DFT results

## triclinic Zn3PtO5 in P-1
r²SCAN results
theoretical direct gap E_g^dir: 2.06 eV

## orthorhombic hafnium(IV) oxide (HfO2) in Pca2_1, (Sc_Hf + Ti_Hf) complex
HSE results
trap level E_t − E_v (−1/0): 0.72 eV
trap depth E_c − E_t (−1/0): 5.36 eV
trap level E_t − E_v (−2/−1): 3.95 eV
trap depth E_c − E_t (−2/−1): 2.13 eV
trap level E_t − E_v (−3/−2): 5.43 eV
trap depth E_c − E_t (−3/−2): 0.65 eV

## Au(110)/Al2TiO5(011), coincidence cell 2
r2SCAN+rVV10 results
remark: this method failed a lab check: work of separation
interface separation energy: 0.541 J m⁻²

## CaMgNi3B in P6/mmm
r²SCAN results
small-sphere absorption in water over the 400–700 nm range: 23 μm²/μm³
small-sphere absorption in water over the 700–1350 nm range: 6.0 μm²/μm³

## TeO3 in P6322
HSE06 with spin-orbit coupling where it matters, at 300 K results
electron density-of-states effective mass (HSE06): 0.26 m₀

## trigonal WMn8Ru3 in P3m1
r²SCAN results
DOS at E_F with SOC: 0.79 per eV per atom
cohesive energy per atom with spin-orbit coupling (SOC): 4.22 eV per atom

## dhcp cobalt metal
r²SCAN results
unscreened free-electron (Drude) plasma energy: 7.02 eV
smallest eigenvalue of the unscreened plasma frequency tensor: 6.82 eV
lowest plasmon frequency: 9.95 eV
localised surface plasmon Q factor (−ε_1/ε_2) for 633 nm light: 0.33
solar absorptance of an opaque sample: 30 %
visible light transmittance of a 10 nm film: 15 %

## MnNpCl5 in C2/c
r2SCAN+U results
Mn-projected spin moment magnitude from a calculation with spin-orbit coupling: 4.35 μB
Np-projected spin moment magnitude from a calculation with spin-orbit coupling: 3.58 μB

## orthorhombic La3Zn4In4 in Immm
r²SCAN results
D(E_F): 0.48 per eV per atom

## SiO2–B2O3–P2O5 glass (75.8 mol% SiO2, 13 mol% B2O3, 11.2 mol% P2O5)
r2SCAN+rVV10 results
remark: a learned potential made the glass
mass per unit volume: 2.202 g/cc
Young's modulus: 51.073 GPa
average coordination number of the cations: 3.826
bond length averaged over all bonds: 1.565 Å
ΔE_form: -2.740 eV per atom

## KSn2I4Br in Cmcm
r2SCANh results
magnetic moment: 0.00 μB/atom

## monoclinic CuMg2V2O8 in P2_1/c
r²SCAN results
electric field gradient (EFG) V_zz at copper nuclei: -14.4 ×10²¹ V/m²
asymmetry parameter of the electric field gradient at Cu: 0.17
size of the Cu NMR quadrupolar coupling C_Q: 76.6 MHz
frequency of the uppermost Cu NQR line: 38.5 MHz
electric field gradient (EFG) V_zz at magnesium nuclei: 0.61 ×10²¹ V/m²
asymmetry parameter of the electric field gradient at Mg: 0.72

## double perovskite Ba2HoSbO6
G0W0@r2SCAN results
remark: 4f levels left out
theoretical E_g^QP (G₀W₀): 6.39 eV

## monoclinic ZrTi2Ni2Pd2As4 in Pm, free carriers (electrons)
r2SCAN + spin-orbit coupling results
remark: The undoped crystal's own electrons and holes change the coefficient by 10 μV/K or more up to 10²¹ per cm³ at 300 K, up to 10²¹ at 600 K and up to 10²¹ at 900 K, and the second set's often at heavier doping and lower temperature too. Those values, of which some even have their sign reversed, hang on the overlap, and on giving electrons and holes the same relaxation time. r2SCAN can close a real gap. HSE06 gives these bands no gap
S at carrier concentration 1e+18 cm⁻³ and T = 300 K: -8 μV/K
S at carrier concentration 1e+19 cm⁻³ and T = 300 K: -9 μV/K
S at carrier concentration 1e+20 cm⁻³ and T = 300 K: -21 μV/K
S at carrier concentration 1e+21 cm⁻³ and T = 300 K: -63 μV/K

## tetragonal Sr2AgCuSe2F2 in P-4m2, p-type carriers
r2SCAN + spin-orbit coupling results
S at carrier concentration 1e+18 cm⁻³ and T = 600 K: 686 μV/K
S at carrier concentration 1e+19 cm⁻³ and T = 600 K: 488 μV/K
S at carrier concentration 1e+20 cm⁻³ and T = 600 K: 294 μV/K
S at carrier concentration 1e+21 cm⁻³ and T = 600 K: 119 μV/K

## cubic Ca3SnSe4 in Pm-3m
r2SCAN+rVV10 results
crystal density: 4.42 g/cc
energy relative to the most stable decomposition products: 14 meV per atom
E_coh per atom: 4.47 eV per atom